C19H14Cl2N2O in P-1
functional: r2SCAN+rVV10
number of electrons in occupied 2p states per N atom: 3.8
N 2p-band center vs. VBM (occupied states): -5.38 eV
number of electrons in occupied 3p states per Cl atom: 5.1
Cl 3p-band center vs. VBM (occupied states): -3.91 eV

IrI₃ (iridium(III) iodide) in R-3, rhombohedral
functional: r2SCAN+rVV10
number of electrons in occupied 5d states per Ir atom: 7.8
Ir 5d-band center vs. VBM (occupied states): -2.49 eV
number of electrons in occupied 5p states per I atom: 5.1
I 5p-band center vs. VBM (occupied states): -2.90 eV

Ce₂N₃Os in Immm, orthorhombic
functional: r2SCAN
number of electrons in occupied 2p states per N atom: 3.9
band center ε_2p − EF of occupied N states: -4.13 eV

Ba₂H₆O₆Pb in R-3, rhombohedral
functional: r2SCAN+rVV10
number of electrons in occupied 5p states per Ba atom: 5.9
Ba 5p-band center vs. VBM (occupied states): -11.50 eV
number of electrons in occupied 6s states per Pb atom: 1.9
Pb 6s-band center vs. VBM (occupied states): -5.89 eV
number of electrons in occupied 6p states per Pb atom: 1.1
Pb 6p-band center vs. VBM (occupied states): -3.26 eV